PET-OMAD-S (machine-learned potential) predicts that AuInGe (space group F-43m) has a unit-cell volume of 261.9 Å³ and a number of formula units Z of 4. GAM gives ordered Sn<sub>0.5</sub>Ge<sub>0.25</sub>Si<sub>0.25</sub> (space group I-42d) a conventional cell volume (16 atoms) of 475.0 Å³. r²SCAN gives La2Cr3O9 (space group C2/m) a cell volume (Z = 2) of 324.8 Å³. r2SCAN+rVV10 predicts that NaIn<sub>3</sub>Se<sub>3</sub> (space group Pnnm) has a volume of the unit cell (Z = 4) of 746.8 Å³ and a volume per atom of 26.67 Å³. r²SCAN gives GaBSb<sub>2</sub> (space group P-4m2) a volume of the unit cell (4 atoms) of 92.80 Å³. r2SCAN+D4 gives Ag<sub>2</sub>S (space group I4<sub>1</sub>/amd) a cell volume V of 241.2 Å³ and a number of atoms in the cell of 12. MACE-MPA-0 (machine-learned potential) gives Zr<sub>3</sub>SiGe<sub>2</sub>O<sub>12</sub> (space group P2) a volume of the conventional unit cell of 355.0 Å³ and a number of formula units Z of 1. SevenNet-0 (machine-learned potential) predicts that ScPdIn (space group Cmcm) has a conventional cell volume (12 atoms) of 233.6 Å³. r²SCAN gives Nb<sub>2</sub>CAs MAX phase a cell volume V (8 atoms) of 115.0 Å³. MACE-MPA-0 (machine-learned potential) gives ordered Hf<sub>0.5</sub>Ti<sub>0.5</sub>O<sub>2</sub> (space group Pmmn) a volume of the conventional unit cell (12 atoms) of 129.9 Å³. PET-OMAD-S+D3(BJ) (machine-learned potential) gives K<sub>2</sub>Na<sub>2</sub>Cu<sub>4</sub>Te<sub>3</sub>Se (space group Cm) a cell volume of 541.3 Å³, a number of formula units Z of 2 and a volume per atom of 22.55 Å³. r2SCAN+rVV10 predicts that Y<sub>2</sub>CoAl<sub>3</sub> (space group Cm) has a volume of the unit cell of 235.3 Å³, a number of formula units Z of 2 and a volume per atom of 19.61 Å³. HSE gives KNaRb<sub>2</sub>Se<sub>2</sub> (space group P4mm) a volume of the conventional unit cell (6 atoms) of 223.0 Å³ and a volume per atom of 37.16 Å³. GGA-PBEsol gives Ga<sub>4</sub>PAs<sub>2</sub>Sb (space group R3m) a unit cell volume (hexagonal axes) of 563.1 Å³, a number of atoms in the cell of 24 and a volume per atom of 23.46 Å³. r2SCAN+rVV10 gives Ti<sub>2</sub>Ga (space group P6<sub>3</sub>/mmc) a volume of the conventional unit cell of 95.76 Å³, a number of atoms in the cell of 6 and a volume per atom of 15.96 Å³. PET-MAD-S 1.6 (machine-learned potential) predicts that Cs<sub>2</sub>ZnSi (space group Cmcm) has a conventional cell volume of 605.0 Å³ and a number of formula units Z of 4.